Computed values

Crystal	Symmetry	System	Method	Result
Nb2O2F3	C2/c, no. 15	(110)-oriented surface, F-terminated, with F, Nb and O beneath	r2SCAN meta-GGA	perpendicular relaxation of the outermost fluorine atoms away from the slab's central plane 0.23 Å
ZrNb3C4	R-3m, no. 166	(01-12)-oriented surface, terminated by a half-occupied layer of ZrNb, with 2 C beneath	r2SCAN meta-GGA	perpendicular relaxation of the outermost zirconium atoms away from the slab's central plane -0.03 Å; perpendicular relaxation of the outermost niobium atoms away from the slab's central plane -0.26 Å
CaRhSn2	Cmcm, no. 63	(100)-oriented surface, CaRhSn2-terminated, with CaRhSn2 beneath	r2SCAN meta-GGA	perpendicular relaxation of the outermost calcium atoms away from the slab's central plane 0.01 Å; perpendicular relaxation of the outermost rhodium atoms away from the slab's central plane -0.19 Å; perpendicular relaxation of the outermost tin atoms away from the slab's central plane 0.10 Å
ScHf4N5	R-3m, no. 166	(10-11)-oriented surface, terminated by a half-occupied layer of Sc, with N beneath	r2SCAN meta-GGA	perpendicular relaxation of the outermost scandium atoms away from the slab's central plane -0.15 Å
MgHgO2	R-3m	(11-26) surface, ending in O over MgHg	r2SCAN meta-GGA	perpendicular relaxation of the outermost oxygen atoms away from the slab's central plane -0.11 Å
Sr2Ni(SeO3)3	P-1, no. 2	(1-10)-oriented surface, O-terminated, with SeO beneath	r²SCAN+U	perpendicular relaxation of the outermost oxygen atoms away from the slab's central plane -0.39 Å
half-Heusler HfPdSn	F-43m, no. 216	(100)-oriented surface, terminated by a half-occupied layer of Pd, with HfSn beneath	r2SCAN meta-GGA	perpendicular relaxation of the outermost palladium atoms away from the slab's central plane -0.26 Å
ZrIrSi	Pnma, no. 62	(001)-oriented surface, Zr-terminated, with Si beneath	r2SCAN meta-GGA	perpendicular relaxation of the outermost zirconium atoms away from the slab's central plane -0.10 Å
ZrCu2P2	P-3m1, no. 164	(10-11)-oriented surface, Cu-terminated, with P beneath	r2SCAN meta-GGA	perpendicular relaxation of the outermost copper atoms away from the slab's central plane -0.58 Å
Zn2P2S6	C2/m, no. 12	(010)-oriented surface, ZnS2-terminated, with P2S2 beneath	r²SCAN+rVV10	perpendicular relaxation of the outermost sulfur atoms away from the slab's central plane 0.06 Å; perpendicular relaxation of the outermost zinc atoms away from the slab's central plane -0.54 Å
Lu2BiO2	I4/mmm, no. 139	(101)-oriented surface, terminated by a half-occupied layer of Bi, with O beneath	r2SCAN meta-GGA	perpendicular relaxation of the outermost bismuth atoms away from the slab's central plane -0.54 Å
spurrite (Ca5Si2O8(CO3))	-	(010)-oriented surface, terminated by a half-occupied layer of Ca4O2, with CaO2, CaO4, O2C, SiO, Ca2Si2O2, SiO, O2C, CaO4, CaO2, Ca4O2 and CaO2 beneath	r2SCAN meta-GGA	perpendicular relaxation of the outermost calcium atoms away from the slab's central plane -0.23 Å; perpendicular relaxation of the outermost oxygen atoms away from the slab's central plane 0.02 Å
ScCo3B2	P6/mmm	(0001) surface, ending in half a plane of ScB2 over 3 Co	r2SCAN meta-GGA	perpendicular relaxation of the outermost scandium atoms away from the slab's central plane -0.08 Å; perpendicular relaxation of the outermost boron atoms away from the slab's central plane -0.28 Å
spinel Y2ZnSe4	-	(110)-oriented surface, terminated by a half-occupied layer of YSe2, with YZnSe2 beneath	r²SCAN+rVV10	perpendicular relaxation of the outermost yttrium atoms away from the slab's central plane -0.33 Å